r2SCAN+rVV10 predicts that C2N3S3 (P21/c) has an energy above hull of 438 meV/atom, a cohesive energy of 4.46 eV/atom and a density of 2.24 g/cm³.

DFT-r2SCAN predicts that TlCu2O2 (Imma) has an energy above hull of 0.0 meV/atom, a cohesive energy of 3.78 eV/atom, a density of 8.04 g/cm³ and a formation energy with spin-orbit coupling of -0.649 eV/atom.

DFT-r2SCAN gives Li2PbHfF8 (I-4) an energy above hull of 12 meV/atom, a cohesive energy of 5.03 eV/atom, a density of 6.15 g/cm³ and a formation energy with spin-orbit coupling of -3.382 eV/atom.

r2SCAN+rVV10 predicts that Cs4Na2BiAs (P-6m2) has an energy above hull of 28 meV/atom, a cohesive energy of 1.87 eV/atom, a density of 4.20 g/cm³ and a formation energy with spin-orbit coupling of -0.499 eV/atom.

DFT-r2SCAN predicts that strontium disulfide (I4/mcm) has an energy above hull of 22 meV/atom, a cohesive energy of 4.19 eV/atom and a density of 3.49 g/cm³.

r2SCAN+rVV10 gives MnS2 (Pmn21) an energy above hull of 0.0 meV/atom, a cohesive energy of 4.01 eV/atom and a density of 3.61 g/cm³. In the lab, MnS2 (hauerite, Pa-3) shows a density of 3.46 g/cm³ (from specific gravity).

DFT-r2SCAN predicts that Fr2TcF7 (C2/c) has an energy above hull of 0.0 meV/atom, a density of 5.79 g/cm³ and a formation energy with spin-orbit coupling of -2.686 eV/atom.

DFT-r2SCAN predicts that Ca8PtN4 (F-43m) has an energy above hull of 88 meV/atom, a cohesive energy of 4.04 eV/atom, a density of 3.24 g/cm³ and a formation energy with spin-orbit coupling of -0.828 eV/atom.

r2SCAN+U predicts that CsCoCl3·2H2O (Pcca) has an energy above hull of 0.0 meV/atom and a density of 3.04 g/cm³.

DFT-r2SCAN gives La2ZnHfO6 (R-3) an energy above hull of 50 meV/atom, a cohesive energy of 6.59 eV/atom, a density of 7.77 g/cm³ and a formation energy with spin-orbit coupling of -3.314 eV/atom.

DFT-r2SCAN predicts that Cu2Cd3P10 (R3m) has an energy above hull of 1 meV/atom, a cohesive energy of 3.18 eV/atom and a density of 4.43 g/cm³.

DFT-r2SCAN predicts that MTT-type zeolite silicon dioxide (Pmmn) has an energy above hull of 20 meV/atom, a cohesive energy of 6.45 eV/atom and a density of 1.84 g/cm³. Measurements on SiO2 (amorphous, fused quartz fiber) find a density of 2.2 g/cm³. Measurements on SiO2 (α) find a cohesive energy of 1851 kJ/mol (0 K, from formation enthalpies).

DFT-r2SCAN predicts that La3BeAlS7 (P63) has an energy above hull of 66 meV/atom, a cohesive energy of 5.32 eV/atom and a density of 4.17 g/cm³.

r2SCAN+U predicts that Rb2TlNpCl6 (P21/c) has an energy above hull of 29 meV/atom and a density of 3.93 g/cm³.

DFT-r2SCAN gives BaSrSi (P4/nmm) an energy above hull of 37 meV/atom, a cohesive energy of 3.27 eV/atom and a density of 3.76 g/cm³.

r2SCAN+U+rVV10 gives BiMnBr5 (C2/c) an energy above hull of 99 meV/atom, a density of 4.49 g/cm³ and a formation energy with spin-orbit coupling of -0.852 eV/atom.